[r²SCAN+rVV10] AgGe₂Te₄ (space group No. 111): absorption of a small sphere in water (400 to 700 nm) = 10 μm²/μm³, absorption of a small sphere in water (700 to 1350 nm) = 6.2 μm²/μm³
[r²SCAN+rVV10] CaLaBi (space group I4/mmm): plasma frequency = 2.23 eV, rms Fermi velocity = 3.73 ×10⁵ m/s, resistivity times mean free path = 37.4 ×10⁻¹⁶ Ω m², lowest plasma frequency = 0.96 eV, highest plasma frequency = 2.65 eV, resistivity times mean free path along best axis = 26.4 ×10⁻¹⁶ Ω m²
[r2SCAN meta-GGA] Al₂BaTeO₆ (space group No. 15): shear modulus = 41.0 GPa, Young's modulus = 102 GPa, Poisson ratio = 0.24, density = 4.61 g/cm³, hydrostatic bulk modulus = 61.3 GPa, universal anisotropy index = 1.8
[r2SCAN meta-GGA] In₃Au₅ (space group No. 65): nearest neighbours (Au–In) = 2.82 Å, nearest neighbours (Au–Au) = 2.94 Å
[r2SCAN meta-GGA] Pt₂Pd₄Ni (space group No. 139): density = 14.32 g/cm³, energy above competing phases = 1 meV/atom, cohesive energy = 4.70 eV/atom, states at Fermi level = 1.04 per eV per atom
[r²SCAN+SOC] InAgTe₂ (space group No. 33) (remark: The undoped crystal's own electrons and holes change the coefficient by 10 μV/K or more up to 10¹⁸ per cm³ at 600 K and up to 10¹⁹ at 900 K, and the second set's often at heavier doping and lower temperature too. Those values, of which some even have their sign reversed, hang on the gap, and on giving electrons and holes the same relaxation time. r2SCAN usually makes a gap too narrow. HSE06 gives these bands a gap of 0.85 eV): undoped Seebeck coefficient (c, 300 K) = -729 μV/K, undoped Seebeck coefficient (c, 600 K) = -354 μV/K, undoped Seebeck coefficient (c, 900 K) = -233 μV/K
[r2SCAN meta-GGA] Ga₃Nb₂Hf₃ (101̄1) surface (space group No. 193), outermost layer half a layer of Hf, subsurface Ga: outer atoms move out from slab middle (Hf) = -0.30 Å
[r2SCAN meta-GGA] Sr2Cu (space group I4/mmm), (110) surface, 8.0 Å film: calculated band gap = 0.0 eV
[HSE06 hybrid DFT] NaHoGeO4 (space group Pnma), (101) surface, ending in half a plane of Na over 3 O, from the bulk band edges (remark: 4f levels left out): surface electron affinity = 0.8 eV
[r2SCAN meta-GGA] hexagonal C40 TiSi₂ (112̄0) surface, 3.9 Å film: density of states within about 0.2 eV of the Fermi level = 0.673 states/eV per atom
[r²SCAN+rVV10] Sn₃AsTeS (space group No. 11): field gradient Vzz (S) = 2.18 ×10²¹ V/m², field gradient's asymmetry (S) = 0.10, quadrupole coupling size (S) = 3.66 MHz, highest NQR line (S) = 1.83 MHz
[r2SCAN meta-GGA] Al₄Zn₂Ti₃ (space group No. 12): plasma frequency = 3.52 eV, rms Fermi velocity = 4.38 ×10⁵ m/s, resistivity times mean free path = 18.3 ×10⁻¹⁶ Ω m², lowest plasma frequency = 2.01 eV, highest plasma frequency = 5.34 eV, resistivity times mean free path along best axis = 8.56 ×10⁻¹⁶ Ω m²
[r2SCAN meta-GGA] HfMnCo4 (space group F-43m): field gradient Vzz (Hf) = 0.00 ×10²¹ V/m², field gradient Vzz (Mn) = 0.00 ×10²¹ V/m², field gradient Vzz (Co) = -4.15 ×10²¹ V/m², field gradient's asymmetry (Co) = 0.00, quadrupole coupling size (Co) = 42.1 MHz, highest NQR line (Co) = 9.02 MHz
[r²SCAN+rVV10] Cs4ICl3 (space group Cmmm), neutral I vacancy, I-rich: defect formation energy = 3.6 eV
[PBEsol+DMFT] Ga₂Co₂₁B₆ (space group No. 225), at 2 GPa: largest lasting moment of a d shell in the paramagnet = 0.611 μB, largest instantaneous moment of a d shell = 1.604 μB, mass enhancement of the quasiparticles = 1.764
[r²SCAN+rVV10 with HSE06 band edges] Pnma LaBO3(101) on P4/nmm Ba2OTe(001): valence offset (film less substrate) = -2.66 eV, conduction offset (film less substrate) = 1.66 eV